First-principles data

NbMoSn2 (P2/c) / r2SCAN meta-GGA / formation energy per atom: -0.02 eV/atom
Cr4AgZnSe8 (F-43m) / HISS / largest local magnetic moment (spin contribution): 3.189 Bohr magnetons
LaCuO3 (R-3c) / RPA@r²SCAN / formation energy per atom: -2.14 eV/atom
C10H14MnN8O2 (P-1) / r²SCAN+rVV10 / highest phonon frequency ω_max: 3158 1/cm / centroid of the phonon DOS: 1071 1/cm / T_D derived from the average phonon frequency: 2055 K / largest gap in the phonon spectrum: 702 1/cm / zero-point energy: 199.2 meV per atom / gravimetric heat capacity at constant volume (298 K): 1.16 J/g·K